* LaPdAuSi2 [I-4m2]: r2SCAN field gradient's asymmetry (La) 0.00, field gradient's asymmetry (Pd) 0.00
* tin(II) iodide (SnI2) [C2/m, No. 12]: GLLB-SC computed band gap 2.65 eV; vs experiment: band gap 2.4 eV
* MgZnSeS [P3m1, No. 156]: r2SCAN electron density of states mass 0.18 m_e, effective density of conduction states at 300 K 2e+18 per cm³, distance to the next conduction band 1.34 eV, hole mass 0.96 m_e, hole density of states mass 2.0 m_e, effective density of valence states at 300 K 7.3e+19 per cm³
* Sc3Se4 [R-3m, No. 166]: r2SCAN+rVV10 states at the Fermi level 0.29 per eV per atom
* GeHfO3 [R3m, No. 160]: PBEsol long-wavelength refractive index (mean over directions) 2.220, birefringence (extraordinary less ordinary index) -0.093
* 1L-PbI2/1L-ZrNBr: r2SCAN+rVV10 binding energy 10.14 meV/Å², spacing 3.623 Å
* Bi25GaO39 [P1, No. 1], chlorine replacing oxygen (Cl_{O}), 1a (0.16, 1.0, 0.71): r2SCAN with HSE06 band edges zero phonon line (hole capture at charge -1) 2.60 eV, relaxation energy (hole capture at charge -1) 0.68 eV, mean phonon energy (hole capture at charge -1) 41 meV, lower bound on the Huang Rhys factor (hole capture at charge -1) 16.6, classical barrier to nonradiative capture (hole capture at charge -1) 1.35 eV, emission peak if radiative (hole capture at charge -1) 1.92 eV
* VRuP [P-62m, No. 189]: r2SCAN resistivity times mean free path along worst axis 34.3 ×10⁻¹⁶ Ω m²
* Ba2InSbSe5 [Cmc21, No. 36], n-type conduction: HSE06+SOC highest power factor over relaxation time (300 K) 8.5 ×10¹⁰ W/(m K² s), highest power factor over relaxation time (600 K) 20 ×10¹⁰ W/(m K² s), highest power factor over relaxation time (900 K) 31 ×10¹⁰ W/(m K² s)
* hafnium triiodide (HfI3) [P63/mcm, No. 193]: r2SCAN+rVV10 unscreened plasma energy of free electrons 2.37 eV, least unscreened plasma energy over polarisations 0.93 eV, lowest plasmon 1.65 eV, interband onset 0.51 eV, width of clear window above plasmon 1.78 eV, sunlight absorbed by an opaque piece 75 %
* AgRhSnS4 [Imma, No. 74]: HSE06 computed least direct gap 1.92 eV, computed band gap with spin-orbit coupling 1.66 eV, computed least direct gap with spin-orbit coupling 1.92 eV
* Ag3VTe4 [P-43m, No. 215]: r2SCAN refractive index 2.868, Miller ratio 0.003 pm/V